First-principles data

Ti in Im-3m by GFN1-xTB (tight binding) → volume of the unit cell 35.49 Å³, number of atoms in the cell 2
AgPbSn in Fmmm, No. 69 by MACE-MPA-0 (machine-learned potential) → volume of the unit cell (Z = 8) 615.1 Å³, volume per atom 25.63 Å³
Bi8Ga16MoS31 in P1, No. 1 by r²SCANh → unit cell volume 1377 Å³, number of formula units Z 1
Sc2AuGe2 in P4/mbm, No. 127 by r²SCAN → unit cell volume 184.7 Å³, number of atoms in the cell 10, volume per atom 18.47 Å³
DyCo3B2 in P6/mmm, No. 191 by GGA-PBEsol → cell volume V 62.45 Å³, number of formula units Z 1
stannite Ag2CoSnS4 by GGA-PBEsol → cell volume V (16 atoms) 341.7 Å³
NaScS2 in R-3m, No. 166 by PET-OMAD-S (machine-learned potential) → cell volume (hexagonal axes) 235.9 Å³, number of formula units Z 3, volume per atom 19.66 Å³
In2BiSbTe4 in C2/m, No. 12 by GGA-PBEsol → cell volume 503.1 Å³, number of atoms in the cell 16